DFT-PBEsol predicts that tetragonal Al2 Ni1 Ru2 (I4mm, tetragonal) has a volume of the unit cell (10 atoms) of 127.0 Å³.

r2SCAN+rVV10 gives Ti3O5(OH)2 (C2/m) a unit-cell volume of 547.7 Å³ and a number of atoms in the cell of 48.

DFT-HSE06 gives wurtzite zinc polonide a volume of the unit cell (4 atoms) of 128.1 Å³.

DFT-r2SCAN gives orthorhombic Mg1 O5 Pb2 (Cmcm, orthorhombic) a unit-cell volume (Z = 4) of 465.6 Å³.

optB86b-vdW gives TiTl2 (P-3m1) a unit cell volume of 69.24 Å³, a number of atoms in the cell of 3 and a volume per atom of 23.08 Å³.

DFT-HSE06 gives rhombohedral Hf1 O3 Zn1 (R3c, rhombohedral) a unit cell volume (hexagonal axes) of 344.8 Å³ and a number of formula units Z of 6.

PBE+U gives monoclinic Mn2 Na2 O6 Te1 (C2/m, monoclinic) a unit cell volume (22 atoms) of 292.6 Å³.

DFT-r2SCAN predicts that tetragonal La3 O7 Pt2 (I4/mmm, tetragonal) has a cell volume V of 339.8 Å³ and a number of atoms in the cell of 24.